First-principles data

Crystal & Space group & Method & Result \\
\hline
NbIn₃₂Sn₁₆Te₁₅ & P-4 & r²SCAN+rVV10 & unit-cell volume (64 atoms) 2296 Å³; volume per atom 35.87 Å³ \\
Ti₂CGa MAX phase & - & PET-OMat-S (machine-learned potential) & unit cell volume 110.6 Å³; number of formula units Z 2 \\
Nb₂Rh & I4/mcm & SevenNet-0 (machine-learned potential) & unit cell volume 207.0 Å³; number of atoms in the cell 12 \\
RbKTe & F-43m & rSCAN & unit cell volume (Z = 4) 586.7 Å³ \\
NaTl₂AlF₆ & Fm-3m & SevenNet-l3i5 (machine-learned potential) & unit cell volume 606.5 Å³; number of atoms in the cell 40 \\
wurtzite boron monophosphide & - & GFN1-xTB (tight binding) & unit cell volume (Z = 2) 47.93 Å³ \\
C₁₂H₁₄N₂O₂Se₄ & P2₁/c & HSE06+D3 & volume of the conventional unit cell 815.5 Å³; number of formula units Z 2 \\
Fe₇InN₂ & Fm-3m & GGA-PBEsol & unit-cell volume (40 atoms) 425.5 Å³ \\
MgCd₃F₈ & Immm & GGA-PBEsol & volume of the unit cell (24 atoms) 338.8 Å³ \\
LaCoAl & C2/m & r²SCAN & cell volume V (12 atoms) 242.1 Å³ \\
MgHgZnSSe2 & Cc & PET-OMat-S+D3(BJ) (machine-learned potential) & volume of the conventional unit cell 589.8 Å³; number of formula units Z 4; volume per atom 24.57 Å³ \\
CoN & P63mc & GGA-PBEsol & unit cell volume (4 atoms) 37.01 Å³ \\
ScMnGe & Pnma & r²SCAN & volume of the conventional unit cell 208.8 Å³; number of atoms in the cell 12 \\
PtNi2 & C2/m & EAM (force field) & unit cell volume (Z = 4) 142.2 Å³ \\
MgZr₃P₄ & P2/c & r²SCAN & unit cell volume 298.4 Å³; number of atoms in the cell 16; volume per atom 18.65 Å³ \\
half-Heusler HoNiSb & - & AM05 & volume of the unit cell (12 atoms) 242.6 Å³; volume per atom 20.22 Å³ \\
RhCo₃Al₄ & P4/mmm & HSE & cell volume V 92.98 Å³; number of atoms in the cell 8 \\
MgVSi₂O₆ & R3 & r²SCAN+U & unit cell volume (hexagonal axes) 270.9 Å³; number of formula units Z 3 \\
CdSiN₂ & I-4m2 & r²SCAN & conventional cell volume (Z = 2) 153.5 Å³ \\
PbZnSe₂ & P3m1 & vdW-DF-cx & unit-cell volume (4 atoms) 117.1 Å³ \\
BaPtAl₂ & R3m & BEEF-vdW & unit-cell volume (hexagonal axes) 309.3 Å³; number of atoms in the cell 12 \\
Ga₃B₂As₅ & Imm2 & PET-MAD-S 1.6+D3(BJ) (machine-learned potential) & cell volume 368.4 Å³; number of formula units Z 2; volume per atom 18.42 Å³ \\
Y₄AgGa₃ & P4/mmm & r²SCAN & unit-cell volume 184.6 Å³; number of formula units Z 1 \\
YAuS₂ & P2/m & GGA-PBEsol & cell volume (Z = 2) 179.3 Å³ \\
In₄SnSe₈ & R3m & r²SCAN+rVV10 & unit cell volume (hexagonal axes, Z = 3) 1051 Å³ \\
beta-Sn & I41/amd & RPBE & conventional cell volume (4 atoms) 116.5 Å³ \\
NiCu₂ & Fm-3m & r²SCAN+rVV10 & unit cell volume (12 atoms) 155.9 Å³; volume per atom 13.00 Å³ \\
Ti₄W₅ & I4/mmm & EAM (force field) & unit-cell volume (Z = 2) 299.1 Å³ \\
MoPt₆Zn & P4/mmm & HSE & unit cell volume 119.2 Å³; number of formula units Z 1 \\
bismuth(I) iodide & Fm-3m & DFT-LDA & cell volume (8 atoms) 287.6 Å³ \\
Mo₃In & Pm-3n & SG4 & cell volume (8 atoms) 129.7 Å³ \\
Nb₃IrPdIn₃ & P-6 & r²SCAN & unit-cell volume (Z = 1) 148.5 Å³; volume per atom 18.56 Å³ \\